Simulation summary

PBEsol run on SrLa2TiO6 [R-3] finished: lowest optical phonon at the zone centre (negative if imaginary) = 111.0 cm⁻¹, mean electronic relative permittivity = 5.061, mean lattice thermal conductivity at 300 K = 2.352 W/(m K), lattice thermal conductivity across the c axis at 300 K = 2.423 W/(m K), lattice thermal conductivity along the c axis at 300 K = 2.210 W/(m K), mean lattice thermal conductivity at 300 K with a single isotope of each element = 2.352 W/(m K)
r2SCAN run on Ba2Pb(AsO4)2 [No. 166] finished: nearest neighbours (As–O) = 1.67 Å, nearest neighbours (Ba–O) = 2.51 Å, nearest neighbours (Pb–O) = 2.68 Å
EAM (force field) run on TiMo7 [No. 65], -3% (100) biaxial strain finished: energy relative to the unstrained cell = 38.20 meV/atom, mean in-plane stress, positive in tension = -12.91 GPa
r²SCAN+U run on Sr2FeInO5 [No. 36] finished: log moment slope with log volume = 0.06, hydrostatic bulk modulus = 105 GPa
PET-OMAD-S (machine-learned potential) run on CdZn3Pb2O8 [No. 166] finished: shear modulus (Hill average) = 40.74 GPa, Young's modulus (Hill average) = 111.1 GPa, elastic constant C11 = 210.5 GPa, elastic constant C12 = 99.98 GPa, elastic constant C13 = 97.07 GPa, elastic constant C33 = 217.6 GPa
r2SCAN run on MgCuZn4 [No. 51] finished: field gradient Vzz (Mg) = 0.55 ×10²¹ V/m², field gradient's asymmetry (Mg) = 0.81, quadrupole coupling size (Mg) = 2.64 MHz, highest NQR line (Mg) = 0.721 MHz, field gradient Vzz (Cu) = -1.34 ×10²¹ V/m², field gradient's asymmetry (Cu) = 0.56
r²SCAN+rVV10 run on Ga2Te2Se [No. 9] finished: bulk over shear modulus = 1.55, longitudinal sound speed = 3.40 km/s, transverse sound speed = 2.00 km/s, mean sound speed = 2.22 km/s, Debye temperature = 216 K, minimum lattice thermal conductivity = 0.44 W/(m K)
r²SCAN + SOC run on SrSnO3 [No. 148] finished: valence spin splitting = 0.00 meV, valence spin splitting coefficient α = 0.00 eV Å, conduction spin splitting = 0.00 meV, conduction spin splitting coefficient α = 0.00 eV Å
r2SCAN run on YRhZn [No. 62] finished: mean Bader basin volume (Y) = 15.2 Å³, mean Bader basin volume (Rh) = 24.6 Å³, mean Bader basin volume (Zn) = 16.2 Å³
r2SCAN run on BaPtPuO6 [No. 163] finished: energy above hull = 86 meV/atom, cohesive energy = 5.25 eV/atom, density = 7.61 g/cm³, formation energy with spin-orbit coupling = -2.202 eV/atom
r²SCAN+D3(BJ) run on Na2CdSnSeS3 [P1] finished: mean electronic relative permittivity = 4.324, long-wavelength refractive index (mean over directions) = 2.079
r²SCAN+rVV10 run on Te2Se [No. 164] finished: states at the Fermi level per eV per atom of its element (Te 5s) = 0.022, states at the Fermi level per eV per atom of its element (Te 5p) = 0.22, states at the Fermi level per eV per atom of its element (Se 4p) = 0.36
r2SCAN run on CaFe3Al9 [C2/m] finished: log moment slope with log volume = 1.71, hydrostatic bulk modulus = 101 GPa
r²SCAN+rVV10 with HSE06 band edges run on Ca(100) contact to LaCuOS(102) (remark: this method failed a lab check: a barrier's change between two metals on one substrate) finished: electron barrier = 0.59 eV, hole barrier = 2.27 eV
PBEsol run on Ta3Ni [No. 123] finished: lowest optical phonon at the zone centre (negative if imaginary) = 104.4 cm⁻¹
r²SCAN+rVV10 run on C10H14Cl4CoN4 [No. 15], neutral nitrogen vacancy defect (Vac_N), Wyckoff site 8f, x = 0.17, y = 0.38, z = 0.96, N-rich chemical potential finished: unrelaxed formation energy = 8.43 eV, change of net moment = -1 μB